First-principles data

orthorhombic Ru$_4$Ta$_3$Ti [#65] / PET-OMat-S (machine-learned potential) / unit cell volume (16 atoms) 249.8 Å³
tetragonal Cs$_4$OI$_2$ [#139] / r²SCAN+rVV10 / unit cell volume (Z = 2) 635.3 Å³
monoclinic YInTe$_2$ [#8] / PBEsol / unit cell volume (8 atoms) 259.5 Å³
ScNbO4 [P21212] / PBEsol / unit cell volume (Z = 2) 138.8 Å³
BiPO4 [Cmcm] / r²SCAN / unit cell volume (24 atoms) 342.7 Å³
monoclinic SnTiSe$_4$ [#10] / PBE+D3(BJ) / unit cell volume 140.2 Å³ / number of atoms in the cell 6 / volume per atom 23.37 Å³
orthorhombic SnGe [#44] / CHGNet 0.3.0 (machine-learned potential) (remark: doubtful: it relaxed to a cell whose proportions differ from the given one's by over 8%) / unit cell volume 471.0 Å³ / number of atoms in the cell 16 / volume per atom 29.44 Å³
VW2Ge2Si4 [Fmmm] / PET-MAD-S 1.6 (machine-learned potential) / unit cell volume (36 atoms) 491.5 Å³